* CdGa4Sb4Se (R3m): HSE06 + SOC ratio of a-axis electrical conductivity to relaxation time at 300 K without doping 6.8e-06 ×10¹⁸ per Ω m s, ratio of a-axis electrical conductivity to relaxation time at 600 K without doping 0.0060 ×10¹⁸ per Ω m s, ratio of a-axis electrical conductivity to relaxation time at 900 K without doping 0.078 ×10¹⁸ per Ω m s, undoped electrical conductivity over relaxation time along the c axis at 300 K 4.5e-06 ×10¹⁸ per Ω m s, undoped electrical conductivity over relaxation time along the c axis at 600 K 0.0039 ×10¹⁸ per Ω m s, undoped electrical conductivity over relaxation time along the c axis at 900 K 0.043 ×10¹⁸ per Ω m s
* hexagonal Pd2Si: r2SCAN + SOC (remark: The undoped crystal's own electrons and holes change the coefficient by 10 μV/K or more up to 10²¹ per cm³ at 300 K, up to 10²¹ at 600 K and up to 10²¹ at 900 K, and the second set's often at heavier doping and lower temperature too. Those values hang on the overlap, and on giving electrons and holes the same relaxation time. HSE06 gives these bands no gap) undoped electrical conductivity over relaxation time at 300 K 400 ×10¹⁸ per Ω m s, undoped electrical conductivity over relaxation time at 600 K 400 ×10¹⁸ per Ω m s, undoped electrical conductivity over relaxation time at 900 K 400 ×10¹⁸ per Ω m s
* Ga1 P3 Sr3 (Cmce, orthorhombic): r2SCAN + SOC (remark: The undoped crystal's own electrons and holes change the coefficient by 10 μV/K or more up to 10¹⁸ per cm³ at 900 K, and the second set's often at heavier doping and lower temperature too. Those values hang on the gap, and on giving electrons and holes the same relaxation time. r2SCAN usually makes a gap too narrow. HSE06 gives these bands a gap of 1.37 eV) undoped electrical conductivity over relaxation time at 600 K 0.00024 ×10¹⁸ per Ω m s, undoped electrical conductivity over relaxation time at 900 K 0.012 ×10¹⁸ per Ω m s
* rock salt YSb (Fm-3m, cubic): r2SCAN + SOC (remark: The undoped crystal's own electrons and holes change the coefficient by 10 μV/K or more up to 10²¹ per cm³ at 300 K, up to 10²¹ at 600 K and up to 10²¹ at 900 K, and the second set's often at heavier doping and lower temperature too. Those values, of which some even have their sign reversed, hang on the overlap, and on giving electrons and holes the same relaxation time. r2SCAN can close a real gap. HSE06 gives these bands no gap) undoped electrical conductivity over relaxation time at 300 K 98 ×10¹⁸ per Ω m s, undoped electrical conductivity over relaxation time at 600 K 99 ×10¹⁸ per Ω m s, undoped electrical conductivity over relaxation time at 900 K 100 ×10¹⁸ per Ω m s
* Zr2Ni2GaBi (I-42d): HSE06 + SOC undoped electrical conductivity over relaxation time at 300 K 2.6e-05 ×10¹⁸ per Ω m s, undoped electrical conductivity over relaxation time at 600 K 0.031 ×10¹⁸ per Ω m s, undoped electrical conductivity over relaxation time at 900 K 0.43 ×10¹⁸ per Ω m s
* Li8 Pb3 (R-3m, rhombohedral): HSE06 + SOC ratio of a-axis electrical conductivity to relaxation time at 300 K without doping 390 ×10¹⁸ per Ω m s, ratio of a-axis electrical conductivity to relaxation time at 600 K without doping 390 ×10¹⁸ per Ω m s, ratio of a-axis electrical conductivity to relaxation time at 900 K without doping 390 ×10¹⁸ per Ω m s, undoped electrical conductivity over relaxation time along the c axis at 300 K 150 ×10¹⁸ per Ω m s, undoped electrical conductivity over relaxation time along the c axis at 600 K 150 ×10¹⁸ per Ω m s, undoped electrical conductivity over relaxation time along the c axis at 900 K 150 ×10¹⁸ per Ω m s
* m-GaTe: HSE06 + SOC undoped electrical conductivity over relaxation time at 900 K 0.00039 ×10¹⁸ per Ω m s
* C1 Nd1 Rh3 (Pm-3m, cubic): DFT-HSE06 undoped electrical conductivity over relaxation time at 300 K 160 ×10¹⁸ per Ω m s, undoped electrical conductivity over relaxation time at 600 K 160 ×10¹⁸ per Ω m s, undoped electrical conductivity over relaxation time at 900 K 160 ×10¹⁸ per Ω m s